DFT results

crystal; symmetry; theory; result
Cd4TeS3; Pmn21; r2SCAN+rVV10; "BTE-calculated LTC along the a axis at 300 K using r2SCAN 3.68 W/m-K; κ_lat,b (300 K, BTE, r2SCAN) 3.49 W/m-K; lattice thermal conductivity along the c axis at 300 K (BTE, r2SCAN) 4.24 W/m-K; phonon mean free path at 50% cumulative lattice thermal conductivity at 300 K (BTE, r2SCAN) 108.0 nm; direction-averaged phonon thermal conductivity of the isotopically pure crystal at 300 K from the Boltzmann transport equation with r2SCAN 3.87 W/m-K; four-phonon scattering rate of heat-carrying phonons normalized to their total rate at 300 K (Boltzmann equation, r2SCAN functional) 24.4 %"
RhSbSe3; Pnma; r2SCAN meta-GGA; "rhodium 4d occupation number per atom 8.0; occupied Rh 4d band centre relative to the VBM -2.51 eV; antimony 5s occupation number per atom 1.9; occupied Sb 5s band centre relative to the VBM -8.81 eV; antimony 5p occupation number per atom 2.6; selenium 4p occupation number per atom 4.3"